C14H9Cu2N5S2 (space group P2_1, no. 4); r2SCAN+rVV10; theoretical direct band gap 1.42 eV
GaIn2P2As (space group I4mm, no. 107); r²SCAN; unit cell dimension a 3.865 angstrom; lattice parameter c 16.34 angstrom; density ρ 5.937 g/cc; average nearest-neighbor distance ⟨dNN⟩ 2.641 angstrom
monolayer α-In2Se3 (octahedral In down)/Rh (100); r2SCAN+rVV10 (remark: the sheet didn't stay whole); ideal work of separation (unrelaxed) 4.27 J/m2; interlayer distance 1.65 angstrom; WF of the contact 5.22 eV; sheet-induced vacuum level shift -0.956 eV
PuSrCsBr6 (space group P-31c, no. 163); r2SCAN+rVV10; n-type DOS effective mass 15 m_e; conduction band effective density of states Nc at 300 K 1.5e+21 per cm³; ΔE to next CB (same spin) 0.00 eV; energy separation to the opposite-spin conduction band minimum 1.68 eV; mdh* 21 m_e; effective valence band density of states (300 K) 2.5e+21 per cm³